Simulation summary

We ran r²SCAN+rVV10 with HSE06 band edges on the point defect V_Al in BaAl2Te4 (P4/nbm, #125) (site 2d at 0.75 0.25 0.5, in the growth that favours it most) and found that its formation energy with Fermi level at valence band top (charge +1) is 1.28 eV, its formation energy with Fermi level at valence band top (charge 0) is 2.08 eV, its formation energy with Fermi level at valence band top (charge -1) is 3.19 eV, its formation energy with Fermi level at valence band top (charge -2) is 4.40 eV and its formation energy with Fermi level at valence band top (charge -3) is 6.32 eV.
When LaAg2Ga2 (I4/mmm) is calculated with DFT-PBEsol, the lowest optical phonon at the zone centre (negative if imaginary) is 49.82 cm⁻¹.
We ran TASK on the (11-20) surface of ordered In0.5Ga0.5O (R-3m, #166) (9.0 Å film) and found that its surface ionization energy is 3.88 eV.
When zinc-blende AlSb(100)/orthorhombic In4Se3(010) is calculated with r²SCAN+rVV10 with HSE06 band edges, the valence offset (film less substrate) is -0.04 eV and the conduction offset (film less substrate) is 0.89 eV.
We ran DFT-r2SCAN on Zr2TiGa2 (Immm, #71) and found that its plasma frequency is 2.14 eV, its rms Fermi velocity is 2.33 ×10⁵ m/s, its resistivity times mean free path is 29.1 ×10⁻¹⁶ Ω m², its lowest plasma frequency is 1.33 eV, its highest plasma frequency is 2.63 eV and its resistivity times mean free path along best axis is 21.0 ×10⁻¹⁶ Ω m².
When Mg3HfCu8 (P3m1, #156) is calculated with DFT-r2SCAN, the computed band gap with spin-orbit coupling is 0.00 eV.
When a-Al0.6Si0.4Ox is calculated with r²SCAN+rVV10 (remark: a learned potential made the glass; this method failed its lab check; its conductivities tend to be low), the Allen-Feldman thermal conductivity (100 K) is 0.470 W/(m K), the Allen-Feldman thermal conductivity (150 K) is 0.704 W/(m K), the Allen-Feldman thermal conductivity (200 K) is 0.879 W/(m K), the Allen-Feldman thermal conductivity (250 K) is 1.01 W/(m K), the Allen-Feldman thermal conductivity (400 K) is 1.23 W/(m K) and the Allen-Feldman thermal conductivity (500 K) is 1.31 W/(m K).
We ran DFT-r2SCAN on ZrNbC (P-62m, #189) and found that its density of states within about 0.2 eV of the Fermi level is 0.760 states/eV per atom.
We ran PBE0 on Al on B's site next to N on B's site in h-BN (P63/mmc) (remark: some electrons of Al_B–N_B(-2) may be the host's own; the host may rearrange around Al_B–N_B(-2)) and found that its transition level above valence band (0/-2) is 5.25 eV.
When LiMgVF6 (P42nm, #102) is calculated with r²SCAN+U, the effective density of valence states at 300 K is 1.1e+21 per cm³ and the distance to the next valence band of its spin is 0.00 eV.
When MgSO4 (Pnma) is calculated with DFT-r2SCAN, the vibrational free energy (50 K) is 97 meV/atom, the vibrational free energy (100 K) is 96 meV/atom, the vibrational free energy (200 K) is 89 meV/atom, the vibrational free energy (298 K) is 76 meV/atom, the vibrational free energy (600 K) is 6 meV/atom and the vibrational free energy (1000 K) is -137 meV/atom.
When ordered Zr0.8Ti0.2Ru (P4/mmm, #123) is calculated with DFT-r2SCAN, the energy of formation is -0.72 eV per atom.
When CdPtSn2O6 (Cmmm, #65) (+1.5% uniaxial strain along [001]) is calculated with DFT-r2SCAN, the density of states within about 0.2 eV of the Fermi level is 0.062 states/eV per atom, the energy relative to the unstrained cell is 2.072 meV/atom and the uniaxial stress, positive in tension is 3.509 GPa.
When Ti2FeIn (P4/mmm, #123) is calculated with DFT-r2SCAN, the largest spin moment within a sphere is 2.15 μB.
When Fe2Si (P-62m) is calculated with DFT-r2SCAN, the plasma frequency is 3.01 eV, the rms Fermi velocity is 2.97 ×10⁵ m/s, the resistivity times mean free path is 24.0 ×10⁻¹⁶ Ω m², the lowest plasma frequency is 2.90 eV, the highest plasma frequency is 3.21 eV and the resistivity times mean free path along best axis is 17.2 ×10⁻¹⁶ Ω m².
When HfNbTa6C4 (Cm, #8) is calculated with DFT (LDA), the density of states within about 0.4 eV of the Fermi level is 0.462 states/eV per atom.
We ran DFT-r2SCAN on Sc6ZnP2S3 (C2/m, #12) and found that its states at the Fermi level per eV per atom of its element (Sc 3d) is 0.52, its states at the Fermi level per eV per atom of its element (Zn 3d) is 0.007, its states at the Fermi level per eV per atom of its element (P 3p) is 0.074 and its states at the Fermi level per eV per atom of its element (S 3p) is 0.066.
We ran DD-RSH-CAM on the point defect V_Se in Mg4SnSe6 (Cc, #9) (site 4a at 0.12 0.27 0.29) (remark: further charges may be stable) and found that its transition level above valence band (+2/0) is 1.10 eV and its transition level below conduction band (+2/0) is 2.22 eV.
When the point defect Sb_Sn in chalcopyrite MgSnAs2 is calculated with DFT-HSE06, the transition level above valence band (+1/0) is 1.29 eV and the transition level below conduction band (+1/0) is 0.01 eV.
When the β-Mo2N(101)/TiSi2(010) (Cmcm) interface is calculated with r²SCAN+rVV10, the work of separation is 4.60 J/m², the shortest distance across is 2.33 Å and the contact potential is -1.52 eV.
We ran DFT-r2SCAN on PdPtCuIn (I-4m2, #119) and found that its states at Fermi level with spin-orbit coupling is 0.24 per eV per atom.
We ran r²SCAN+rVV10 on P-3m1 HfS2(0001) on Fm-3m Cs2PtCl6(111) and found that its work of separation is 0.261 J/m², its shortest distance across is 3.71 Å and its interface dipole is 0.140 eV.
We ran r²SCAN+rVV10 on Y3CTe2 (C2/c, #15) and found that its colour CIELAB (L*) is 64, its colour CIELAB (a*) is -3, its colour CIELAB (b*) is -2 and its colour CIELAB (C*) is 4.
We ran r²SCAN+rVV10 on Au3Sn2Sb2 (C2/m, #12) and found that its permittivity at 633 nm (ε1) is -16 and its permittivity at 633 nm (ε2) is 29.
We ran DFT-r2SCAN on VMoC (P3m1, #156) and found that its resistivity times mean free path along worst axis is 10.2 ×10⁻¹⁶ Ω m².
We ran PBE0 on Si_Zr–La_Zr in monoclinic zirconium(IV) oxide (remark: the host may rearrange around La_Zr–Si_Zr(+1)) and found that its transition level above valence band (+1/0) is 0.90 eV.
We ran DFT-r2SCAN on CaMg2AsP (P3m1, #156) (remark: signs depend on the cell's orientation) and found that its piezoelectric strain coefficient (d15) is -0.9 pC/N, its piezoelectric strain coefficient (d22) is 0.6 pC/N, its piezoelectric strain coefficient (d31) is 0.0 pC/N and its piezoelectric strain coefficient (d33) is -0.3 pC/N.
We ran PET-MAD-S 1.6 (machine-learned potential) on CaWF6 (Fm-3m) and found that its shear modulus (Hill average) is 23.17 GPa, its Young's modulus (Hill average) is 61.96 GPa and its Poisson's ratio (Hill average) is 0.337.
When ordered Ba0.25Ca0.75O (Cmmm, #65) (at 6 GPa) is calculated with HSE12s, the computed smallest direct gap is 4.482 eV.
We ran DFT-r2SCAN on TiNbSn (Cmcm, #63) and found that its computed band gap with spin-orbit coupling is 0.00 eV.
As measured, AlAs (F-43m) at ambient pressure has a band gap of 2.16 eV (approximate). When B3 aluminium arsenide (at 6 GPa) is calculated with PBE0@PBE, the computed band gap is 2.62 eV.
When BaSb (P-62m, #189) is calculated with r²SCAN+rVV10 and r²SCAN, the largest longitudinal e is 0.04 C/m², the largest longitudinal d is 1.5 pC/N, the largest shear d is 3.0 pC/N, the size of hydrostatic d is 0.0 pC/N, the largest longitudinal g is 17.0 mV m/N and the largest thickness coupling k2 is 0.0 %.